Calculated properties

r2SCAN+rVV10 with HSE06 band edges predicts that GeS (100) (Pnma) contacted by TiGe2 (010) (Fddd) (remark: this method failed a lab check: a barrier's change between two metals on one substrate) has a barrier height Φ_Bn of 0.37 eV and a barrier height Φ_Bp of 1.32 eV.
r2SCAN+rVV10 gives AlNbMoO7 in P41 a density of 4.77 g/cc, an energy above the convex hull of competing phases of 41 meV per atom and an E_coh of 6.32 eV atom⁻¹.